DFT results

Mn3 O13 Ta4 [Cm, no. 8] by PBE+U (remark: another spin order may be lower) -> net moment 5.0 μB/formula unit
Nb2 S1 Se2 [P21/m, no. 11] by r2SCAN+D4 -> net moment 0.00 μB/formula unit